Simulation summary

crystal & space group & method & conduction-band density of states effective mass [m_0] & minimum directional electron effective mass [m_0] & largest principal value of the conduction-band effective mass tensor [m_0] & energy of the next band above the CBM at the same k-point, relative to the CBM [eV] & hole DOS mass [m_0] & effective hole mass mh* along the direction of smallest mass [m_0] \\
\hline
stannite ZnCu2SiTe4 & I-42m & r2SCAN+rVV10 & 0.36 & 0.21 & 0.28 & 1.20 & 0.95 & 0.41 \\